Simulation summary

At the r²SCAN level, Mg2Cu4Au3 (C2/m, #12) shows a nearest neighbours (Cu–Au) of 2.68 Å, a nearest neighbours (Cu–Cu) of 2.68 Å and a nearest neighbours (Mg–Cu) of 2.69 Å.

According to r²SCAN, MgIn5 (P-6m2, #187) has a nearest neighbours (Mg–In) of 3.12 Å and a nearest neighbours (In–In) of 3.29 Å.

According to r²SCAN, CsNaCeO3 (P2_1/m, #11) has a nearest neighbours (Ce–O) of 2.14 Å, a nearest neighbours (Na–O) of 2.26 Å and a nearest neighbours (Cs–O) of 2.87 Å.

According to r²SCAN, PrCo2B2 (I4/mmm, #139) has a nearest neighbours (Co–B) of 1.97 Å and a nearest neighbours (Pr–B) of 3.04 Å.

At the r²SCAN level, Zn2SnS4 (P-42m) shows a nearest neighbours (Zn–S) of 2.34 Å and a nearest neighbours (Sn–S) of 2.42 Å.

According to r2SCAN+rVV10, Cs4RbK3Cl8 (R-3m, #166) has a nearest neighbours (K–Cl) of 3.18 Å, a nearest neighbours (Rb–Cl) of 3.24 Å and a nearest neighbours (Cs–Cl) of 3.39 Å.

According to r2SCAN+rVV10, Cs3Y3PuS8 (R-3m, #166) has a nearest neighbours (Pu–S) of 2.71 Å, a nearest neighbours (Y–S) of 2.75 Å and a nearest neighbours (Cs–S) of 3.48 Å.

At the r²SCAN level, SrCoZnGa2 (P4/mmm) shows a nearest neighbours (Co–Ga) of 2.29 Å, a nearest neighbours (Co–Zn) of 2.35 Å and a nearest neighbours (Sr–Zn) of 3.24 Å.

At the r²SCAN level, T′-phase lanthanum cuprate shows a nearest neighbours (Cu–O) of 2.00 Å and a nearest neighbours (La–O) of 2.37 Å.

At the r²SCAN level, Lu4N2S3 (C2/m) shows a nearest neighbours (Lu–N) of 2.10 Å and a nearest neighbours (Lu–S) of 2.65 Å.

At the r2SCAN+rVV10 level, RbHg3Cl7 (C2/m) shows a nearest neighbours (Hg–Cl) of 2.34 Å and a nearest neighbours (Rb–Cl) of 3.20 Å.

According to r²SCAN, MgPd7Se2 (I4/mmm) has a nearest neighbours (Pd–Se) of 2.53 Å, a nearest neighbours (Mg–Pd) of 2.79 Å and a nearest neighbours (Pd–Pd) of 2.79 Å.

At the r²SCAN level, WMnRh2 (P4/mmm) shows a nearest neighbours (Mn–Rh) of 2.69 Å and a nearest neighbours (W–Rh) of 2.69 Å.

At the r²SCAN level, BaCuIn2Ge (I4mm, #107) shows a nearest neighbours (Cu–Ge) of 2.48 Å, a nearest neighbours (Cu–In) of 2.71 Å and a nearest neighbours (Ba–Ge) of 3.42 Å.

At the r²SCAN level, HfNbSi (Pnma, #62) shows a nearest neighbours (Nb–Si) of 2.60 Å and a nearest neighbours (Hf–Si) of 2.75 Å.

According to r²SCAN, PtAgAu6 (P4/mmm, #123) has a nearest neighbours (Au–Au) of 2.86 Å, a nearest neighbours (Ag–Au) of 2.88 Å and a nearest neighbours (Pt–Au) of 2.88 Å.

According to r²SCAN, MgCoRhSn (F-43m, #216) has a nearest neighbours (Co–Sn) of 2.70 Å, a nearest neighbours (Mg–Co) of 2.70 Å and a nearest neighbours (Mg–Rh) of 2.70 Å.

At the r²SCAN level, MgZrRhGa (F-43m, #216) shows a nearest neighbours (Mg–Ga) of 2.81 Å and a nearest neighbours (Zr–Rh) of 2.81 Å.

According to r²SCAN, Pd4Au3Bi (I4/mmm, #139) has a nearest neighbours (Pd–Au) of 2.78 Å and a nearest neighbours (Pd–Bi) of 2.83 Å.

According to r2SCAN+rVV10, C10H20O4 (P-1, #2) has a nearest neighbours (H–O) of 0.99 Å, a nearest neighbours (C–H) of 1.09 Å, a nearest neighbours (C–O) of 1.41 Å and a nearest neighbours (C–C) of 1.53 Å.

At the r²SCAN level, Li3Nd3W2O12 (Ia-3d) shows a nearest neighbours (Li–O) of 1.91 Å, a nearest neighbours (W–O) of 1.93 Å and a nearest neighbours (Nd–O) of 2.43 Å.

According to r2SCAN+rVV10, Cs2NpO2Se2 (C2/m) has a nearest neighbours (Np–O) of 1.80 Å, a nearest neighbours (Np–Se) of 2.84 Å and a nearest neighbours (Cs–O) of 3.05 Å.

At the r²SCAN level, YMg3Ni7Rh (R3m, #160) shows a nearest neighbours (Ni–Ni) of 2.39 Å, a nearest neighbours (Ni–Rh) of 2.53 Å, a nearest neighbours (Mg–Ni) of 2.75 Å and a nearest neighbours (Y–Rh) of 2.85 Å.

At the r2SCAN+rVV10 level, TlUOBr4 (C2/m, #12) shows a nearest neighbours (U–O) of 2.05 Å, a nearest neighbours (U–Br) of 2.73 Å and a nearest neighbours (Tl–Br) of 3.41 Å.